DFT (r2SCAN) gives Nb3CoAl2C (Fd-3m) a number of electrons in occupied 2p states per C atom of 3.2 and an occupied C 2p band centre relative to E_F of -4.36 eV.
DFT-PBEsol predicts that the (010) surface of K2N2Cl (C2/m) (12.6 Å film) has a density of states N(E) averaged over approximately E_F ± 0.2 eV of 0.544 states/eV per atom.
optPBE-vdW gives Cd2Zn2SSe3 (R3m) a formation energy of -0.66 eV atom⁻¹.
DFT (r2SCAN) gives Ti6SnSb (Pm-3) a partial DOS of Ti 3d states at E_F per eV and Ti atom of 1.18, a partial DOS of Sn 5s states at E_F per eV and Sn atom of 0.019, a partial DOS of Sn 5p states at E_F per eV and Sn atom of 0.19, a partial DOS of Sb 5s states at E_F per eV and Sb atom of 0.018 and a partial DOS of Sb 5p states at E_F per eV and Sb atom of 0.13.
r²SCAN+U gives BaLa2CoO5 (Immm) an energy above the hull (EAH) of 18 meV/atom and a density of 6.55 g/cm³.
DFT (r2SCAN) gives PrOs2 (Fd-3m) an imaginary part of the interband dielectric function at 0.5 eV of 80, an imaginary part of the interband dielectric function at 0.75 eV of 51, an imaginary part of the interband dielectric function at 1 eV of 49, an imaginary part of the interband dielectric function at 1.25 eV of 46, an imaginary part of the interband dielectric function at 1.5 eV of 54 and an imaginary part of the interband dielectric function at 2 eV of 33.
MS-B86bl predicts that Ta4InC2P (P-6m2) has a cell volume per atom of 14.5 Å^3/atom.
hybrid DFT (HSE06) predicts that LiNi3O4 (Cmmm) (remark: the magnetic order is undecided) has a magnetization M of 0.12 Bohr magnetons per atom.